Q: What does r2SCAN+rVV10 give for monoclinic C16H10Se4 [P21/c, No. 14]?
A: The energy above hull is 230 meV/atom, the cohesive energy is 5.13 eV/atom and the density is 2.41 g/cm³.

Q: What does DFT-r2SCAN give for trigonal CsCrOsO6 [P312, No. 149]?
A: The field gradient Vzz (Cs) is -11.9 ×10²¹ V/m², the field gradient's asymmetry (Cs) is 0.02, the quadrupole coupling size (Cs) is 0.984 MHz, the highest NQR line (Cs) is 0.211 MHz, the field gradient Vzz (Cr) is 0.42 ×10²¹ V/m² and the field gradient's asymmetry (Cr) is 0.72.

Task: estimate the r2SCAN+U+rVV10 shifted to the HSE06 gap result for monoclinic BaSr2MnBr8 [P2/m, No. 10].
Answer: refractive index at 589 nm (at 40° from c) 1.80, refractive index at 589 nm (at 39° from a) 1.80 and refractive index at 589 nm (along b) 1.82

Q: What does r2SCAN+rVV10 give for V2Ti4C3N3 [P3m1]?
A: The magnetic moment is 0.2 μB per atom.